Computed values

- AlCd2 [I4/mmm]: MACE-MPA-0 (machine-learned potential) cell volume 129.5 Å³, number of atoms in the cell 6